DFT results

## ScCo6Si6 in P6/mmm
r2SCAN results
reflectance dip wavelength: 580 nm
reflectance at the dip: 33 %

## LaMg₅Rh₂ in Immm
r2SCAN results
reflectance dip wavelength: 420 nm
reflectance at the dip: 52 %

## Ti₆Ga₂As in P6̄2m
r2SCAN results
reflectance dip wavelength: 540 nm
reflectance at the dip: 43 %

## RuPdGa₂ in Fm3̄m
r2SCAN results
reflectance dip wavelength: 410 nm
reflectance at the dip: 36 %

## SrLa₂SnC in P4/mmm
r2SCAN results
reflectance dip wavelength: 600 nm
reflectance at the dip: 39 %

## AgSn₃Se₆ in R3
r²SCAN+rVV10 results
reflectance dip wavelength: 390 nm
reflectance at the dip: 29 %

## YbCr2Al20 in Fd-3m
r2SCAN results
reflectance dip wavelength: 450 nm
reflectance at the dip: 65 %

## Fe₂Co in P4/mmm
r2SCAN results
reflectance dip wavelength: 420 nm
reflectance at the dip: 51 %

## NbFe₄Al₃ in P4/mmm
r2SCAN results
reflectance dip wavelength: 670 nm
reflectance at the dip: 46 %

## VMnRuAl in P4mm
r2SCAN results
reflectance dip wavelength: 480 nm
reflectance at the dip: 51 %

## Sr₃Cu₂O₇ in I4/mmm
r2SCAN results
reflectance dip wavelength: 480 nm
reflectance at the dip: 37 %

## CsYbSe₂ in P6₃/mmc
r²SCAN+rVV10 results
reflectance dip wavelength: 700 nm
reflectance at the dip: 10 %

## Sr2PtGa3 in Pmm2
r2SCAN results
reflectance dip wavelength: 400 nm
reflectance at the dip: 32 %

## La₃Pt₂Si₂N₃ in I4/mmm
r2SCAN results
reflectance dip wavelength: 660 nm
reflectance at the dip: 26 %

## BaSrPt in C2/m
r²SCAN+rVV10 results
reflectance dip wavelength: 450 nm
reflectance at the dip: 23 %

## CoAl₄ in Cmmm
r2SCAN results
reflectance dip wavelength: 420 nm
reflectance at the dip: 53 %

## BaSrSi2 in Pmc21
r2SCAN results
reflectance dip wavelength: 540 nm
reflectance at the dip: 32 %

## Ti₂MnFe in Fm3̄m
r2SCAN results
reflectance dip wavelength: 470 nm
reflectance at the dip: 43 %

## Sc2PdGa2 in P4/mbm
r2SCAN results
reflectance dip wavelength: 680 nm
reflectance at the dip: 48 %

## BaZrAs₂ in R3̄m
r²SCAN+rVV10 results
reflectance dip wavelength: 480 nm
reflectance at the dip: 27 %

## YbAgAuSi2 in I-4m2
r2SCAN results
reflectance dip wavelength: 420 nm
reflectance at the dip: 42 %

## YSbTe in I4/mmm
r²SCAN+rVV10 results
reflectance dip wavelength: 590 nm
reflectance at the dip: 32 %

## Co₃Cu in R3̄m
r2SCAN results
reflectance dip wavelength: 420 nm
reflectance at the dip: 57 %

## Sc4Ru2ZnGa in R-3m
r2SCAN results
reflectance dip wavelength: 690 nm
reflectance at the dip: 37 %